First-principles data

Q: What does DFT-r2SCAN give for Ba2CrTaO6 (P6_3/mmc)?
A: The lowest optical vibration at Γ is 50 cm⁻¹.